Compound	Symmetry	Case	Functional	Result
GdLiMg2Mo6O16	No. 156	-	r2SCAN+U	modulus of rigidity 74 GPa; tensile modulus 191 GPa
CCoCr3NiSi	No. 216	-	r²SCAN	modulus of rigidity 122 GPa; tensile modulus 302 GPa
HfN4Nb2Ru	No. 156	-	PBEsol	formation energy -0.8 eV per atom
Ti2W	I4/mmm	+1.5% biaxial strain in the (001) plane	r²SCAN	frequency of the lowest Γ-point optical mode (negative values denote imaginary frequencies) 155.4 cm⁻¹